| crystal | space group | case | method | remark | formation energy per atom [eV atom⁻¹] | experiment |
|---|---|---|---|---|---|---|
| Pt2CuGe | Cmmm | - | PBEsol | - | -0.23 | - |
| HfGeCl6 | P-31c | - | r2SCAN+rVV10 | - | -1.72 | - |
| Pd8AlSb2 | C2/m | - | r2SCAN | - | -0.50 | - |
| Si7C6Ge | R3m | - | r2SCAN-L | doubtful: it includes the strain energy of another functional's geometry | -0.10 | - |
| Bi2Mn4O9 | C2/c | - | HSE06 | - | -1.60 | - |
| PbTiO4 | P2/c | - | r2SCAN+rVV10 | - | -2.17 | - |
| SrVO3Cl | Pnma | - | HSE06 | - | -2.67 | - |
| RhPd2Cu9 | P4/mmm | - | r2SCAN | - | -0.05 | - |
| (La0.375Gd0.625)2O3 | P-3m1 | disordered solid solution | r2SCAN | - | -3.67 | - |
| Pt2CuZn | I4/mmm | - | HSE06 | doubtful: it includes the strain energy of another functional's geometry | -0.48 | - |
| SrLaCrRuO6 | P2 | - | r2SCAN | - | -2.60 | - |
| Ta6Nb5Pt | Immm | - | r2SCAN | - | -0.17 | - |
| Sr2Ru0.467Rh0.533O4 | I4/mmm | disordered solid solution | r2SCAN | - | -2.30 | - |
| NiRh4 | Immm | - | r2SCAN | - | 0.03 | - |
| Ba2Au3Zn4Al | P-4m2 | - | r2SCAN | - | -0.47 | - |
| mullite-type Bi2Al4O9 | - | - | LDA | doubtful: it includes the strain energy of another functional's geometry | -2.76 | - |
| Ti2.25Zr0.75Si | P42/n | random alloy | r2SCAN | - | -0.51 | - |
| Pd2Te2SeS | Pm | - | LDA | - | -0.39 | - |
| FrAm2F8 | C2/m | - | r2SCAN | - | -3.67 | - |
| HfSnGeO6 | Pna21 | - | r2SCAN | - | -2.46 | - |
| V6MnGe | Pm-3 | - | r2SCAN | - | -0.23 | - |
| MgCrO4 | Cmcm | - | r2SCAN | - | -2.28 | MgCrO4 (phase not stated): formation enthalpy -318.3 kcal/mol |
| HfV2C2 | Immm | - | RPA@r2SCAN | - | -0.67 | - |
| Sr3Mg3Ag8 | Immm | - | r2SCAN | - | -0.21 | - |
| FeRhO3 | R3c | - | r2SCAN+U | - | -1.34 | - |
| NaCrZr2F11 | C2/m | - | r2SCAN+U | - | -3.66 | - |
| In2SnBi | Pmmn | - | r2SCAN+rVV10 | - | 0.01 | - |
| Bi3Re3O11 | Pn-3 | - | r2SCAN | - | -1.52 | - |
| ScCu2GaO4 | P-3m1 | - | PBEsol | - | -1.90 | - |
| spinel BeP2N4 | - | - | HSE06 | - | -0.55 | - |
| ScPd2Mg2 | P-3m1 | - | revTPSS | - | -0.53 | - |
| K3PuO4(OH)2·2H2O | P21/c | - | r2SCAN | - | -1.68 | - |